Calculated properties

Task: estimate the HSE06 result for Ba3AlTa2NbO12 (space group C2/m).
Answer: density 7.08 g/cm³ and energy above competing phases 94 meV/atom

Q: What does r2SCAN+rVV10 shifted to the HSE06 gap give for EuYAuTe3 (space group Cmcm)?
A: The refractive index at long wavelengths is 3.07, the electronic permittivity is 9.45, the refractive index at 589 nm is 3.29, the birefringence at long wavelengths is 0.035, the birefringence at 589 nm is 0.097 and the onset of direct absorption at 1 per μm is 1.30 eV.

Q: What does HSE06 with spin–orbit coupling give for n-type conduction in NaI (space group Fm-3m)?
A: The highest power factor over relaxation time (300 K) is 2.1 ×10¹⁰ W/(m K² s), the highest power factor over relaxation time (600 K) is 5.9 ×10¹⁰ W/(m K² s) and the highest power factor over relaxation time (900 K) is 11 ×10¹⁰ W/(m K² s).

Task: estimate the r2SCAN+rVV10 result for the fcc Cu(100)/tetragonal ZnSnP2(100) interface.
Answer: shortest distance across 2.19 Å and interface dipole -0.315 eV

Q: What does r2SCAN with HSE06 band edges give for the point defect H_i in alpha-Al4SiC4 (growth conditions most conducive to defect formation)?
A: The formation energy with Fermi level at valence band top (charge +1) is 0.27 eV and the formation energy with Fermi level at valence band top (charge -1) is 2.75 eV.

Q: What does PBEsol give for CsCuCoS2 (space group I-4m2) (under uniaxial strain of +1.5% in the [001] direction)?
A: The lattice constant a is 3.821 Å, the lattice constant c is 14.02 Å, the density is 5.184 g/cm³, the mean distance to the nearest neighbour is 2.540 Å, the shortest distance from Co to its first shell of neighbours is 2.299 Å and the longest distance from Co to its first shell of neighbours is 2.299 Å.

Task: estimate the r²SCAN result for CoPt (space group Cmcm).
Answer: elastic constant (C11) 435 GPa, elastic constant (C12) 143 GPa, elastic constant (C13) 138 GPa, elastic constant (C22) 378 GPa, elastic constant (C23) 175 GPa and elastic constant (C33) 375 GPa

Q: What does r²SCAN give for N on O's site next to N on O's site in InGaZnO4 (space group P2/m) (an ordered alloy) (remark: N_O–N_O(+4) can rearrange into a lower defect; N_O–N_O(+4) may not be converged; N_O(+4) may not be converged)?
A: The binding energy (positive if they attract) (N_O(0) + N_O(+4) → N_O–N_O(+4)) is 3.30 eV.